Simulation summary

At the PBEsol+DMFT level, Mn2B (dimanganese boride) (space group I4/mcm, No. 140) ((100) in-plane biaxial strain of -1%) shows a largest long-lived d-shell local moment in the paramagnetic state of 0.319 μB, a max. d-shell μ_inst of 1.962 μB and a ratio of the quasiparticle effective mass to the band mass of 1.433.
At the PBEsol+DMFT level, Au3Rh2NiAg6 (space group Cmmm, No. 65) shows a largest long-lived d-shell local moment in the paramagnetic state of 0.709 μB and a max. d-shell μ_inst of 1.202 μB.